Simulation summary

PBEsol predicts that InO4Rb2Tl (No. 10) (+2% biaxial (010) strain at constant perpendicular cell length) (remark: without LO-TO splitting) has a maximum zone-center phonon frequency (no LO-TO splitting) of 431 cm-1.
rMS-RPBEl gives a sheet of NiRe2O8 (P-3m1) (1 layer) (remark: doubtful: it includes the strain energy of another functional's geometry) an E_f of -1.27 eV atom⁻¹.
PBEsol+D3(BJ) gives Ag2LaPb2 (No. 139) (remark: doubtful: it includes the strain energy of another functional's geometry) an E_f of -0.18 eV atom⁻¹.
PET-OMat-S (machine-learned potential) predicts that CrMn2Ni (No. 225) (+3.6% (001) biaxial strain) has a V/N of 12.6 Å3/atom.
r2SCAN predicts that VW2Cr (Fm-3m) has a density of states at the Fermi level with spin-orbit coupling of 0.45 per eV per atom and a cohesive energy per atom with spin-orbit coupling (SOC) of 5.80 eV atom⁻¹.
r2SCAN predicts that HO2Tb (No. 11) has an E_f of -2.88 eV atom⁻¹.
r2SCAN gives Al4Cu7Ga (No. 2) an elastic stiffness constant C24 of -1.7 GPa, an elastic stiffness constant C25 of 10.7 GPa, an elastic stiffness constant C26 of -2.1 GPa, an elastic stiffness constant C34 of -0.6 GPa, an elastic stiffness constant C35 of -0.4 GPa and an elastic stiffness constant C36 of -4.3 GPa.
r2SCAN+rVV10 predicts that Ge–As–Se–S glass (19 at.% Ge, 17 at.% As, 31 at.% Se and 33 at.% S) (remark: a learned potential made the glass; its conductivities tend to be high) has a minimum thermal conductivity κ_min at 300 K from the Cahill model of 0.29 W/m·K, a high-temperature minimum thermal conductivity (Cahill model) of 0.29 W/m·K, a longitudinal elastic wave speed of 2.34 km/s and a shear-wave velocity VS of 1.28 km/s.
r2SCAN+rVV10 gives HfTe4Ti2 (No. 12) an elastic stiffness constant C46 of 6.2 GPa.
r2SCAN+U gives Ag2NiSnF8 (P2/m) a band gap pressure coefficient of -47.8 meV/GPa, a calculated bandgap volume deformation potential αV of 0.88 eV, a calculated direct-gap volume deformation potential aV of 0.50 eV, a logarithmic derivative of the magnetic moment with respect to volume of -0.02 and a K of 18.4 GPa.
HSE06 gives Ag2CeF8Zn (No. 2) a calculated direct band gap of 1.90 eV, a calculated Eg (with SOC) of 1.74 eV and a calculated direct band gap with SOC of 1.74 eV.
HSE06 gives Na2AgUCl8 (P2/m) a highest U on-site moment magnitude within atom-centered spheres of 1.07 Bohr magnetons.
Hartree-Fock gives O4SbSc (No. 65) a calculated band gap of 12.36 eV.
r2SCAN gives CrIrNiRh (No. 25) a logarithmic derivative of the magnetic moment with respect to volume of 2.54 and a K of 227 GPa.
HISS gives Ti2NiSi2 (P4/mbm) a D(E) averaged from about 0.4 eV below to about 0.4 eV above EF of 0.332 states/eV per atom.
r2SCAN gives Al3LaSc5 (No. 193) a La-site Vzz of 18.0 ×10²¹ V/m², a La quadrupolar asymmetry parameter ηQ of 0.00, a magnitude of the La quadrupole coupling constant of 89.9 MHz, a highest La NQR frequency of 19.3 MHz, an Al-site Vzz of 0.72 ×10²¹ V/m² and an Al quadrupolar asymmetry parameter ηQ of 0.97.
r2SCAN predicts that P2Pd2Sr (No. 123) has a Sr 4d PDOS at EF (states/eV/Sr atom) of 0.23, a Pd 4d PDOS at EF (states/eV/Pd atom) of 0.27 and a P 3p PDOS at EF (states/eV/P atom) of 0.28.
PBEsol predicts that AgPt (No. 123) (remark: doubtful) has an average vF of 5.258 10⁵ m/s.
r2SCAN+SOC gives hexagonal GeSb2Te4 (remark: The undoped crystal's own electrons and holes change the coefficient by 10 μV/K or more up to 10¹⁸ per cm³ at 300 K, up to 10¹⁹ at 600 K and up to 10²⁰ at 900 K, and the second set's often at heavier doping and lower temperature too. Those values hang on the gap, and on giving electrons and holes the same relaxation time. r2SCAN usually makes a gap too narrow. HSE06 gives these bands a gap of 0.21 eV) a S (undoped, τ ∝ 1/DOS, 600 K) of 27 uV/K and a S (undoped, τ ∝ 1/DOS, 900 K) of 16 uV/K.
r2SCAN predicts that CoP2W (No. 194) has a phonon cut-off frequency ν_max of 439 cm-1, a mean phonon frequency of 264 cm-1, a Debye temperature θD from the average phonon frequency of 506 K, a maximum phonon gap of 57 cm-1, a zero-point vibrational energy of 49.1 meV/atom and a gravimetric heat capacity at constant volume (298 K) of 0.282 kJ/(kg K).
r2SCAN predicts that AmBiO7Ru2 (No. 74) has a density of states at the Fermi level with spin-orbit coupling of 0.34 per eV per atom.
r2SCAN+rVV10 with HSE06 band edges gives K replacing Ba in BaMg2Sb2 (No. 164) (in the growth regime where the defect forms most readily) a ΔHf (EF = E_VBM + Eg/2) of -0.14 eV.
r2SCAN predicts that TiVCAs (P-3m1) has a number of electrons in occupied 3d states per Ti atom of 2.9, an occupied Ti 3d band center relative to the Fermi level of -2.87 eV, a number of electrons in occupied 3d states per V atom of 3.9, an occupied V 3d band center relative to the Fermi level of -2.84 eV, a number of electrons in occupied 2p states per C atom of 3.4 and an occupied C 2p band center relative to the Fermi level of -4.01 eV.
r2SCAN gives Pb2Mg3S4Se (R3m) a lattice parameter a of 4.123 Å, a unit-cell parameter c of 56.24 Å, a crystallographic density Dx of 4.180 g/cm³ and a ⟨dNN⟩ of 2.573 Å.